Simulation summary

Crystal & Space group & Functional & Net moment with spins free to turn [μB per formula unit] \\
\hline
Mn$_3$CrO$_6$ & Ia-3, No. 206 & r2SCAN, by a search for non-collinear orders & 0.00 \\